First-principles data

triclinic PaBr₁₁ (P-1) by r2SCAN+rVV10 -> elastic modulus c24 -1.6 GPa, elastic modulus c25 -0.8 GPa, elastic modulus c26 0.4 GPa, elastic modulus c34 1.7 GPa, elastic modulus c35 -3.4 GPa, elastic modulus c36 -0.3 GPa
monoclinic Ca(N₂H₄)₂(BH₄)₂ (C2/m) by r2SCAN+rVV10 -> elastic modulus c11 36.2 GPa, elastic modulus c12 11.9 GPa, elastic modulus c13 10.6 GPa, elastic modulus c22 41.6 GPa, elastic modulus c23 16.3 GPa, elastic modulus c33 33.1 GPa
cubic YCu₆O₈ (Fm-3m) by DFT-r2SCAN -> elastic modulus c11 196 GPa, elastic modulus c12 118 GPa, elastic modulus c44 50.1 GPa
tetragonal La₂Cu₃AgAs₄ (P-4m2) by DFT-r2SCAN -> elastic modulus c11 136 GPa, elastic modulus c12 73.2 GPa, elastic modulus c13 69.6 GPa, elastic modulus c33 141 GPa, elastic modulus c44 43.5 GPa, elastic modulus c66 18.7 GPa
La2Pt2Al (C2/c) by DFT-r2SCAN -> elastic modulus c44 27.1 GPa, elastic modulus c55 33.3 GPa, elastic modulus c66 38.8 GPa, elastic modulus c15 -3.5 GPa, elastic modulus c25 3.5 GPa, elastic modulus c35 -2.7 GPa
orthorhombic YAg₂Zn (Cmcm) by DFT-r2SCAN -> elastic modulus c44 26.0 GPa, elastic modulus c55 29.5 GPa, elastic modulus c66 14.2 GPa
monoclinic YGaAl (C2/m) by DFT-r2SCAN -> elastic modulus c44 76.7 GPa, elastic modulus c55 44.8 GPa, elastic modulus c66 65.1 GPa, elastic modulus c15 -3.7 GPa, elastic modulus c25 9.2 GPa, elastic modulus c35 -7.0 GPa
trigonal MgNi₂O₃ (P-3m1) by r2SCAN+U -> elastic modulus c11 353 GPa, elastic modulus c12 118 GPa, elastic modulus c13 122 GPa, elastic modulus c33 337 GPa, elastic modulus c44 121 GPa, elastic modulus c14 6.1 GPa
monoclinic Ca₂Ga₂Al (C2/m) by DFT-r2SCAN -> elastic modulus c11 85.2 GPa, elastic modulus c12 40.2 GPa, elastic modulus c13 26.6 GPa, elastic modulus c22 83.3 GPa, elastic modulus c23 30.2 GPa, elastic modulus c33 89.2 GPa
tetragonal CaAu₈Al₄ (I4/mmm) by DFT-r2SCAN -> elastic modulus c11 184 GPa, elastic modulus c12 91.0 GPa, elastic modulus c13 79.6 GPa, elastic modulus c33 147 GPa, elastic modulus c44 17.3 GPa, elastic modulus c66 42.2 GPa
triclinic C₁₈H₂₀N₄ (P-1) by r2SCAN+rVV10 -> elastic modulus c45 -1.9 GPa, elastic modulus c46 0.5 GPa, elastic modulus c56 -1.4 GPa
monoclinic YCI (C2/m) by r2SCAN+rVV10 -> elastic modulus c11 80.1 GPa, elastic modulus c12 16.1 GPa, elastic modulus c13 13.7 GPa, elastic modulus c22 103 GPa, elastic modulus c23 10.5 GPa, elastic modulus c33 40.7 GPa
Ba2IrCuAl4 (Amm2) by DFT-r2SCAN -> elastic modulus c44 18.2 GPa, elastic modulus c55 23.8 GPa, elastic modulus c66 56.8 GPa
rhombohedral Ca₃FeRhO₆ (R-3c) by r2SCAN+U -> elastic modulus c11 221 GPa, elastic modulus c12 94.4 GPa, elastic modulus c13 80.0 GPa, elastic modulus c33 279 GPa, elastic modulus c44 65.1 GPa, elastic modulus c14 14.7 GPa
tetragonal CoGe₄ (I4/mmm) by DFT-r2SCAN -> elastic modulus c11 168 GPa, elastic modulus c33 263 GPa, elastic modulus c44 67.1 GPa
monoclinic Sc₆P₂N (P2₁/c) by DFT-r2SCAN -> elastic modulus c11 150 GPa, elastic modulus c12 64.2 GPa, elastic modulus c13 42.4 GPa, elastic modulus c22 182 GPa, elastic modulus c23 74.4 GPa, elastic modulus c33 160 GPa
monoclinic BaSi₂O₄(OH)₂·2H₂O (P2₁/c) by DFT-r2SCAN -> elastic modulus c46 8.0 GPa
rhombohedral BaSc(BO₃)₂ (R-3) by DFT-r2SCAN -> elastic modulus c11 189 GPa, elastic modulus c12 80.1 GPa, elastic modulus c13 54.9 GPa, elastic modulus c33 83.4 GPa, elastic modulus c44 17.5 GPa, elastic modulus c14 13.0 GPa
orthorhombic BaNi₂Ga₃ (Cmcm) by DFT-r2SCAN -> elastic modulus c11 140 GPa, elastic modulus c12 67.1 GPa, elastic modulus c13 44.9 GPa, elastic modulus c22 152 GPa, elastic modulus c23 67.0 GPa, elastic modulus c33 175 GPa
monoclinic bismuth octaborate (Bi₂B₈O₁₅) (P2₁) by DFT-r2SCAN -> elastic modulus c44 26.9 GPa, elastic modulus c55 43.9 GPa, elastic modulus c66 4.6 GPa, elastic modulus c15 -21.1 GPa, elastic modulus c25 1.9 GPa, elastic modulus c35 -39.3 GPa
tetragonal TiTaO₄ (I4₁md) by r2SCAN+U -> elastic modulus c11 484 GPa, elastic modulus c12 36.2 GPa, elastic modulus c13 157 GPa, elastic modulus c33 357 GPa, elastic modulus c44 101 GPa, elastic modulus c66 45.9 GPa
tetragonal CoNi₆Cu (P4/mmm) by DFT-r2SCAN -> elastic modulus c11 283 GPa, elastic modulus c12 177 GPa, elastic modulus c13 175 GPa, elastic modulus c33 288 GPa, elastic modulus c44 142 GPa, elastic modulus c66 140 GPa
KLuP2O7 (P21/c) by DFT-r2SCAN -> elastic modulus c44 16.0 GPa, elastic modulus c55 17.3 GPa, elastic modulus c66 56.5 GPa, elastic modulus c15 7.7 GPa, elastic modulus c25 6.1 GPa, elastic modulus c35 -10.9 GPa
orthorhombic ZrCuZnSn (Pmmm) by DFT-r2SCAN -> elastic modulus c44 65.7 GPa, elastic modulus c55 85.0 GPa, elastic modulus c66 69.3 GPa